DFT results

r2SCAN+rVV10 gives melt-quenched amorphous SiYAlOxNy (Si:Y:Al = 40:32:28, O:N = 87:13) (remark: a learned potential made the glass) a Cahill–Pohl κ_min at 300 K of 1.1 W/(m·K), a high-temperature minimum thermal conductivity (Cahill model) of 1.4 W/(m·K), a longitudinal sound velocity v_l of 6.44 km/s and a v_T of 3.44 km/s. r2SCAN+rVV10 predicts that melt-quenched amorphous Ge0.1As0.05Te0.4Se0.45 (remark: a learned potential made the glass; its conductivities tend to be high) has a Cahill–Pohl κ_min at 300 K of 0.24 W/(m·K), a high-temperature minimum thermal conductivity (Cahill model) of 0.24 W/(m·K), a longitudinal sound velocity v_l of 2.11 km/s and a v_T of 1.16 km/s. r2SCAN+rVV10 gives melt-quenched amorphous Ge0.23Si0.06Se0.71 (remark: a learned potential made the glass; its conductivities tend to be high) a Cahill–Pohl κ_min at 300 K of 0.24 W/(m·K), a high-temperature minimum thermal conductivity (Cahill model) of 0.24 W/(m·K), a longitudinal sound velocity v_l of 2.08 km/s and a v_T of 1.13 km/s. r2SCAN+rVV10 gives amorphous Sb28Ge24Se25Te23 (remark: a learned potential made the glass; its conductivities tend to be high) a Cahill–Pohl κ_min at 300 K of 0.28 W/(m·K), a high-temperature minimum thermal conductivity (Cahill model) of 0.29 W/(m·K), a longitudinal sound velocity v_l of 2.44 km/s and a v_T of 1.31 km/s. r2SCAN+rVV10 predicts that amorphous Al57Si36Mg7 oxide (remark: a learned potential made the glass) has a Cahill–Pohl κ_min at 300 K of 1.3 W/(m·K), a high-temperature minimum thermal conductivity (Cahill model) of 1.6 W/(m·K), a longitudinal sound velocity v_l of 6.89 km/s and a v_T of 3.96 km/s. r2SCAN+rVV10 predicts that amorphous Zr90La10 oxide (remark: a learned potential made the glass) has a Cahill–Pohl κ_min at 300 K of 1.0 W/(m·K), a high-temperature minimum thermal conductivity (Cahill model) of 1.2 W/(m·K), a longitudinal sound velocity v_l of 5.90 km/s and a v_T of 2.93 km/s. r2SCAN+rVV10 predicts that melt-quenched amorphous Ge0.22As0.31Te0.47 (remark: a learned potential made the glass; its conductivities tend to be high) has a Cahill–Pohl κ_min at 300 K of 0.28 W/(m·K), a high-temperature minimum thermal conductivity (Cahill model) of 0.28 W/(m·K), a longitudinal sound velocity v_l of 2.41 km/s and a v_T of 1.31 km/s. r2SCAN+rVV10 gives melt-quenched amorphous Si0.52La0.25Mg0.23O1.645 (remark: a learned potential made the glass) a Cahill–Pohl κ_min at 300 K of 0.98 W/(m·K), a high-temperature minimum thermal conductivity (Cahill model) of 1.1 W/(m·K), a longitudinal sound velocity v_l of 5.43 km/s and a v_T of 2.95 km/s. r2SCAN+rVV10 predicts that amorphous In35Sn35Mg30 oxide (remark: a learned potential made the glass) has a Cahill–Pohl κ_min at 300 K of 1.0 W/(m·K), a high-temperature minimum thermal conductivity (Cahill model) of 1.1 W/(m·K), a longitudinal sound velocity v_l of 5.43 km/s and a v_T of 2.80 km/s. r2SCAN+rVV10 gives melt-quenched amorphous Al0.6Sr0.4O1.3 (remark: a learned potential made the glass) a Cahill–Pohl κ_min at 300 K of 0.98 W/(m·K), a high-temperature minimum thermal conductivity (Cahill model) of 1.1 W/(m·K), a longitudinal sound velocity v_l of 5.70 km/s and a v_T of 3.09 km/s. r2SCAN+rVV10 predicts that melt-quenched amorphous Hf0.37Al0.33La0.3O1.685 (remark: a learned potential made the glass) has a Cahill–Pohl κ_min at 300 K of 0.90 W/(m·K), a high-temperature minimum thermal conductivity (Cahill model) of 0.99 W/(m·K), a longitudinal sound velocity v_l of 4.87 km/s and a v_T of 2.60 km/s. r2SCAN+rVV10 gives amorphous Ba34Zr8Te58 oxide (remark: a learned potential made the glass) a Cahill–Pohl κ_min at 300 K of 0.49 W/(m·K), a high-temperature minimum thermal conductivity (Cahill model) of 0.51 W/(m·K), a longitudinal sound velocity v_l of 3.09 km/s and a v_T of 1.65 km/s. r2SCAN+rVV10 gives melt-quenched amorphous Si0.57Ca0.43O1.57 (remark: a learned potential made the glass) a Cahill–Pohl κ_min at 300 K of 0.99 W/(m·K), a high-temperature minimum thermal conductivity (Cahill model) of 1.1 W/(m·K), a longitudinal sound velocity v_l of 5.59 km/s and a v_T of 3.08 km/s. r2SCAN+rVV10 gives melt-quenched amorphous Si0.13Sb0.32Te0.55 (remark: a learned potential made the glass; its conductivities tend to be high) a Cahill–Pohl κ_min at 300 K of 0.23 W/(m·K), a high-temperature minimum thermal conductivity (Cahill model) of 0.23 W/(m·K), a longitudinal sound velocity v_l of 2.17 km/s and a v_T of 1.17 km/s. r2SCAN+rVV10 gives melt-quenched amorphous Si0.64C0.29O0.07 (density 2.610 g/cm³) (remark: a learned potential made the glass) a Cahill–Pohl κ_min at 300 K of 1.4 W/(m·K), a high-temperature minimum thermal conductivity (Cahill model) of 1.8 W/(m·K), a longitudinal sound velocity v_l of 8.81 km/s and a v_T of 5.38 km/s. r2SCAN+rVV10 predicts that melt-quenched amorphous Ti0.45Zn0.31Ba0.15Ta0.09O1.585 (remark: a learned potential made the glass) has a Cahill–Pohl κ_min at 300 K of 0.92 W/(m·K), a high-temperature minimum thermal conductivity (Cahill model) of 1.0 W/(m·K), a longitudinal sound velocity v_l of 5.04 km/s and a v_T of 2.57 km/s. r2SCAN+rVV10 gives melt-quenched amorphous Y0.43Zr0.43Hf0.14O1.785 (remark: a learned potential made the glass) a Cahill–Pohl κ_min at 300 K of 1.0 W/(m·K), a high-temperature minimum thermal conductivity (Cahill model) of 1.2 W/(m·K), a longitudinal sound velocity v_l of 5.65 km/s and a v_T of 2.91 km/s. r2SCAN+rVV10 gives melt-quenched amorphous Si0.67P0.28K0.05O2.065 (remark: a learned potential made the glass; the cells have voids) a Cahill–Pohl κ_min at 300 K of 0.96 W/(m·K), a high-temperature minimum thermal conductivity (Cahill model) of 1.1 W/(m·K), a longitudinal sound velocity v_l of 5.34 km/s and a v_T of 3.08 km/s. r2SCAN+rVV10 predicts that melt-quenched amorphous Ti0.62Bi0.17Te0.21O1.915 (remark: a learned potential made the glass) has a Cahill–Pohl κ_min at 300 K of 0.82 W/(m·K), a high-temperature minimum thermal conductivity (Cahill model) of 0.89 W/(m·K), a longitudinal sound velocity v_l of 4.31 km/s and a v_T of 2.33 km/s. r2SCAN+rVV10 gives melt-quenched amorphous Ge0.28Si0.2Te0.3Se0.22 (remark: a learned potential made the glass; its conductivities tend to be high) a Cahill–Pohl κ_min at 300 K of 0.34 W/(m·K), a high-temperature minimum thermal conductivity (Cahill model) of 0.34 W/(m·K), a longitudinal sound velocity v_l of 2.80 km/s and a v_T of 1.56 km/s. r2SCAN+rVV10 predicts that melt-quenched amorphous Ga0.13Ge0.25Sb0.32Se0.3 (remark: a learned potential made the glass; its conductivities tend to be high) has a Cahill–Pohl κ_min at 300 K of 0.38 W/(m·K), a high-temperature minimum thermal conductivity (Cahill model) of 0.39 W/(m·K), a longitudinal sound velocity v_l of 3.03 km/s and a v_T of 1.69 km/s. r2SCAN+rVV10 predicts that melt-quenched amorphous SiOxNy (O:N = 63:37) (remark: a learned potential made the glass) has a Cahill–Pohl κ_min at 300 K of 1.3 W/(m·K), a high-temperature minimum thermal conductivity (Cahill model) of 1.7 W/(m·K), a longitudinal sound velocity v_l of 7.67 km/s and a v_T of 4.50 km/s. r2SCAN+rVV10 predicts that melt-quenched amorphous B0.44C0.56 (density 2.501 g/cm³) (remark: a learned potential made the glass) has a Cahill–Pohl κ_min at 300 K of 1.9 W/(m·K), a high-temperature minimum thermal conductivity (Cahill model) of 4.0 W/(m·K), a longitudinal sound velocity v_l of 12.7 km/s and a v_T of 7.43 km/s. r2SCAN+rVV10 predicts that melt-quenched amorphous Al0.6Si0.22Ti0.18O1.7 (remark: a learned potential made the glass) has a Cahill–Pohl κ_min at 300 K of 1.2 W/(m·K), a high-temperature minimum thermal conductivity (Cahill model) of 1.5 W/(m·K), a longitudinal sound velocity v_l of 6.70 km/s and a v_T of 3.71 km/s.